{"compound": "beta-MoSi2", "method": "PET-OMat-S+D3(BJ) (machine-learned potential)", "lowest zone-centre optic mode frequency (negative when imaginary) [cm^-1]": 185.2}
{"compound": "Co2HfSi2", "space_group": "I4/mmm, #139", "system": "+2% equibiaxial strain in (110)", "method": "PET-OMat-S (machine-learned potential)", "lowest zone-centre optic mode frequency (negative when imaginary) [cm^-1]": 114.0}
{"compound": "InSb2O4Br", "space_group": "P4/mmm, #123", "method": "MACE-MPA-0 (machine-learned potential)", "lowest zone-centre optic mode frequency (negative when imaginary) [cm^-1]": 47.61}
{"compound": "MoCo2", "space_group": "Immm, #71", "system": "+3% equibiaxial strain in (001)", "method": "DFT (PBEsol)", "lowest zone-centre optic mode frequency (negative when imaginary) [cm^-1]": 127.9}
{"compound": "cubic SnO2", "space_group": "Pa-3, #205", "system": "uniaxial strain ε = +1% along [111]", "method": "PBEsol+D3", "lowest zone-centre optic mode frequency (negative when imaginary) [cm^-1]": 66.72}
{"compound": "YRhIn2", "space_group": "Cmcm, #63", "system": "+0.8% equibiaxial strain in (100)", "method": "CHGNet 0.3.0 (machine-learned potential)", "lowest zone-centre optic mode frequency (negative when imaginary) [cm^-1]": 40.03}
{"compound": "ScO2", "space_group": "C2/m, #12", "system": "uniaxial strain ε = +3% along [100]", "method": "BLYP", "lowest zone-centre optic mode frequency (negative when imaginary) [cm^-1]": 185.4}
{"compound": "Cd5S2Se3", "space_group": "R-3m, #166", "method": "PET-OMAD-S (machine-learned potential)", "lowest zone-centre optic mode frequency (negative when imaginary) [cm^-1]": 42.80}
{"compound": "CdI2-type HfSe2", "method": "vdW-DF3-opt1", "lowest zone-centre optic mode frequency (negative when imaginary) [cm^-1]": 94.45}
{"compound": "La2AsTe", "space_group": "P6_3/mmc, #194", "method": "r2SCAN meta-GGA", "lowest zone-centre optic mode frequency (negative when imaginary) [cm^-1]": 51.54}
{"compound": "ZnAl2O4", "space_group": "Cmcm, #63", "method": "SevenNet-l3i5+D3(BJ) (machine-learned potential)", "lowest zone-centre optic mode frequency (negative when imaginary) [cm^-1]": 72.13}
{"compound": "Al2C", "space_group": "P6_3/mmc, #194", "method": "PBEsol+D3", "lowest zone-centre optic mode frequency (negative when imaginary) [cm^-1]": 70.34}
{"compound": "CsAgF5", "space_group": "C2/m", "method": "r2SCAN meta-GGA", "lowest zone-centre optic mode frequency (negative when imaginary) [cm^-1]": 52.90}
{"compound": "MoO2I2", "space_group": "C2/c", "system": "at 6 GPa", "method": "rVV10", "lowest zone-centre optic mode frequency (negative when imaginary) [cm^-1]": 49.65}
{"compound": "Mn3FeNi2", "space_group": "P4/mmm", "system": "-1.5% biaxial strain in the (110) plane", "method": "r2SCAN meta-GGA", "lowest zone-centre optic mode frequency (negative when imaginary) [cm^-1]": 145.3}
{"compound": "BeCd3Se2Te2", "space_group": "Pmm2, #25", "system": "in the unit cell of BeHg3Se2Te2", "method": "PET-OMat-S+D3(BJ) (machine-learned potential)", "lowest zone-centre optic mode frequency (negative when imaginary) [cm^-1]": 25.44}